Calculated properties

Within GGA-PBEsol, PtGe2Se3 (Immm) is found to have a volume of the conventional unit cell of 236.0 Å³, a number of formula units Z of 2 and a volume per atom of 19.67 Å³. Within GGA-PBEsol, Eu3Zn6As4P2 (C2/m) is found to have a unit-cell volume (Z = 2) of 603.3 Å³.